First-principles data

Formula & Symmetry & System & Functional & Result \\
\hline
D019 MoCo3 & P63/mmc & (10-11) surface, ending in MoCo over 2 Co & r2SCAN & magnetization integrated within the sphere around each topmost Co atom 1.67 μB \\
Ti$_{4}$C$_{2}$O & C2/m & (001) facet, film thickness 4.6 Å & r2SCAN+D3(BJ) & density of states N(E) averaged over approximately E$_{F}$ ± 0.2 eV 0.549 states/eV per atom \\
SrScOsO6 & P312 & - & r2SCAN & distance to the convex hull 47 meV per atom; E$_{coh}$ 5.78 eV/atom; density 5.42 g/cm3; formation energy with SOC -2.339 eV/atom \\
CuNpO4 & P21/c & - & r2SCAN & magnetic moment per atom 0.0 Bohr magnetons per atom \\